Calculated properties

DFT-HSE06 predicts that Hg3S2Te (space group P63mc) has a calculated band gap of 0.0 eV.
DFT-r2SCAN gives the InPt5Sc4 (001) surface (space group P4/mmm, No. 123) (top layer a half layer of In, then Pt) a surface energy of 1.1 J/m2.
DFT-PBEsol gives BaCuMg2 (space group R3m, No. 160) (on the lattice of BaMg2Au) a density of states within about 0.2 eV of the Fermi level of 0.669 states/eV per atom, a mean Fermi velocity of 4.808 10⁵ m/s, a Drude plasma energy (mean over directions) of 4.403 eV, a Drude plasma energy (in the basal plane) of 4.961 eV, a Drude plasma energy (along c) of 2.991 eV and a resistivity times mean free path, ρλ (mean over directions) of 15.33 10⁻¹⁶ Ω m².
r2SCAN with HSE06 band edges gives substitutional Al on the Mg site (AlMg) in H10Mg3Rb4 (space group Cmce, No. 64) (site 4a at 0 0 0) (remark: further charges may be stable) a unpaired electrons (charge +1) of 0.00 and a unpaired electrons (charge 0) of 1.
DFT-r2SCAN gives CuGa2 (space group Fm-3m, No. 225) a colour CIELAB (L*) of 84, a colour CIELAB (a*) of -7, a colour CIELAB (b*) of -13 and a colour CIELAB (C*) of 15.
DFT-r2SCAN predicts that SSc3 (space group Cmcm, No. 63) has a vibrational free energy (50 K) of 37 meV/atom, a vibrational free energy (100 K) of 35 meV/atom, a vibrational free energy (200 K) of 21 meV/atom, a vibrational free energy (298 K) of -4 meV/atom, a vibrational free energy (600 K) of -121 meV/atom and a vibrational free energy (1000 K) of -335 meV/atom.
r2SCAN+rVV10 with HSE06 band edges predicts that interstitial H (H_i) in AgAsBa (space group P63/mmc, No. 194) has a transition level above valence band (0/-1) of 0.01 eV and a transition level below conduction band (0/-1) of 0.68 eV.
DFT-r2SCAN predicts that LuAl2GaN4 (space group Cmmm) has a hole mass (harmonic mean over directions) of 0.600 m_e.
DFT-r2SCAN predicts that AuP2Pd7 (space group I4/mmm, No. 139) has a permittivity at 633 nm (ε1) of -4.1 and a permittivity at 633 nm (ε2) of 14.
DFT-r2SCAN gives Tl3LaO6 (space group P21/m) a field gradient Vzz (La) of 6.03 ×10²¹ V/m², a field gradient's asymmetry (La) of 0.30, a quadrupole coupling size (La) of 30.1 MHz and a highest NQR line (La) of 6.38 MHz.
r2SCAN+rVV10 predicts that amorphous Si83B17 oxynitride with 60% N (remark: a learned potential made the glass; the cells have voids) has a mean Born charge (B) of 2.00 e, a mean Born charge (N) of -2.19 e, a mean Born charge (O) of -1.87 e and a mean Born charge (Si) of 3.25 e.
WC predicts that the (110) surface of Nb3Ag2 (space group I4/mmm) (4.7 Å film) (remark: doubtful: it includes the strain energy of another functional's geometry) has a surface energy of 1.9 J/m2.
r2SCAN with spin–orbit coupling gives Mn2PtSb6 (space group P-31m, No. 162) a magnetic anisotropy constant of 0.43 MJ/m³ and a magnetic anisotropy energy of 0.29 meV per magnetic atom.
HSE06+D3 gives chalcopyrite AlCuTe2 a calculated band gap of 2.3 eV. Experiment gives it a band gap of 2.06 eV.
r2SCAN+rVV10 predicts that Ba2NiS5Zr (space group Cmc21, No. 36) has a mean Bader basin volume (Ba) of 25.4 Å³, a mean Bader basin volume (Ni) of 12.5 Å³, a mean Bader basin volume (Zr) of 12.9 Å³ and a mean Bader basin volume (S) of 28.7 Å³.
DFT-r2SCAN gives Ti2Ni2SnSb (space group I-42d) (at 300 K) (remark: metallic, and in good metals electrons carry most of the heat; the lattice part leaves out scattering by electrons, so may be too high) a lattice thermal conductivity within one 100 nm grain (a) of 7.1 W/(m K), a lattice thermal conductivity within one 100 nm grain (b) of 7.1 W/(m K) and a lattice thermal conductivity within one 100 nm grain (c) of 6.8 W/(m K).
r2SCAN+rVV10 gives C12H14Cl2N2O8 (space group P-1, No. 2) an electron density of states mass of 4.8 m_e, an effective density of conduction states at 300 K of 2.6e+20 per cm³, a distance to the next conduction band of 0.40 eV, a hole mass of 38 m_e, a hole density of states mass of 26 m_e and an effective density of valence states at 300 K of 3.3e+21 per cm³.
DFT-r2SCAN predicts that CO3Ti8 (space group C2/m, No. 12) has a shear modulus of 118 GPa, a Young's modulus of 294 GPa, a Poisson ratio of 0.24, a density of 4.97 g/cm³, a hydrostatic bulk modulus of 189 GPa and a universal anisotropy index of 0.79.
DFT-r2SCAN predicts that CsF6PuRb2 (space group P21/c, No. 14) has a bulk modulus of 25 GPa.
DFT-r2SCAN predicts that Ni6TaZn (space group P4/mmm, No. 123) has an electrons per atom (filled shells, Ta 5d) of 4.1, a band centre from the Fermi level (filled shells, Ta 5d) of -3.54 eV, an electrons per atom (filled shells, Ni 3d) of 8.9, a band centre from the Fermi level (filled shells, Ni 3d) of -2.00 eV, an electrons per atom (filled shells, Zn 3d) of 10 and a band centre from the Fermi level (filled shells, Zn 3d) of -7.23 eV.
DFT-r2SCAN predicts that Hf3NPb (space group Cmcm, No. 63) has a shear modulus of 59 GPa and a Young's modulus of 151 GPa.
r2SCAN+rVV10 predicts that Au2K2Te4U (space group C2/m, No. 12) has an electron density of states mass of 7.0 m_e, an effective density of conduction states at 300 K of 4.7e+20 per cm³, a distance to the next conduction band of its spin of 0.18 eV, a hole mass of 0.64 m_e, a hole density of states mass of 1.5 m_e and an effective density of valence states at 300 K of 4.5e+19 per cm³.
r2SCAN+rVV10 gives Mg3Se2Te (space group Cc, No. 9) a highest phonon frequency of 329 cm-1, a highest longitudinal phonon frequency at gamma of 329 cm-1, a mean phonon frequency of 181 cm-1, a Debye temperature of the mean phonon frequency of 348 K, a widest phonon gap of 81 cm-1 and a zero point energy of 33.7 meV/atom.
r2SCAN+rVV10 gives C13H14N2O6S (space group P-1) a mean Bader charge (C) of 0.20 e, a mean Bader charge (H) of 0.32 e, a mean Bader charge (O) of -1.34 e, a mean Bader charge (N) of -1.21 e and a mean Bader charge (S) of 3.37 e.
DFT-r2SCAN gives O4PRb2Tl (space group Imm2, No. 44) (on the lattice of K2TlPO4) a median energy of the optical transitions of 10.52 eV.
PET-MAD-S 1.6 (machine-learned potential) predicts that NaSbSn (space group P63mc, No. 186) has a volume of 31 Å³/atom.
r2SCAN+rVV10 gives LuSBr (space group Pmmn) (at 300 K) a cubic forces at classical thermal displacements percent of harmonic of 19, a four phonon percent of heat carrying phonons scattering of 18 and a tunnelling percent of conductivity of 2.
DFT-r2SCAN predicts that Y5TiP6 (space group C2/m) has an interband ε2 (0.5 eV) of 7.5, an interband ε2 (0.75 eV) of 4.9, an interband ε2 (1 eV) of 6.1, an interband ε2 (1.25 eV) of 8.4, an interband ε2 (1.5 eV) of 10 and an interband ε2 (2 eV) of 12.
DFT-HSE06 predicts that half-Heusler CoSnV (space group F-43m, No. 216) has a calculated least direct gap of 1.81 eV.
DFT-r2SCAN gives CaHfO3 (space group P63/mmc, No. 194) a mean electron effective mass of 0.58 m_e.
rMS-RPBEl gives ordered MnFe2Sn0.5Si0.5 (space group P4/nmm, No. 129) (2 + 2 superlattice) a net magnetic moment of 0.8 μB/atom.
DFT-r2SCAN gives Ca3Ge3Ni (space group C2/m, No. 12) a states at the Fermi level of 0.35 per eV per atom.